DFT results

When HfV2O6 (No. 60) (temperature: 300, mass of: Hf, mass: 50.9) is calculated with Boltzmann equation in the hybrid HSE06, with Hf's mass set to 50.9 (remark: without scattering by spins), the BTE-calculated LTC along the b axis at 300 K using the HSE06 hybrid functional with one element assigned a different mass is 4.03 W/m·K and the c-axis κL at 300 K (HSE06, phonon BTE, one element's mass modified) is 4.83 W/m·K.